First-principles data

Calculations on Ba2AgIn (P4/mmm) with r²SCAN yield a PDOS(E$_{F}$) of barium 5d orbitals per eV per atom of Ba of 0.47, a PDOS(E$_{F}$) of silver 4d orbitals per eV per atom of Ag of 0.031, a PDOS(E$_{F}$) of indium 5s orbitals per eV per atom of In of 0.040 and a PDOS(E$_{F}$) of indium 5p orbitals per eV per atom of In of 0.92.

With r²SCAN, we obtain for monoclinic intermetallic VPd$_{8}$Al$_{2}$ (C2/m) a PDOS(E$_{F}$) of vanadium 3d orbitals per eV per atom of V of 1.34, a PDOS(E$_{F}$) of palladium 4d orbitals per eV per atom of Pd of 0.25 and a PDOS(E$_{F}$) of aluminum 3p orbitals per eV per atom of Al of 0.28.